Computed values

formula & symmetry & case & theory & result \\
\hline
CuIn3P2Te2 & P-4m2 & (114) surface, ending in CuIn3P2Te2 over CuIn3P2Te2 & r²SCAN+rVV10 & P surface-atom displacement along the outward normal, referenced to the slab center 0.14 Å; Cu surface-atom displacement along the outward normal, referenced to the slab center -0.53 Å \\
Hf2TiIn & P4/mmm & - & r2SCAN meta-GGA & average interband ε₂ between 800 and 2500 nm 32 \\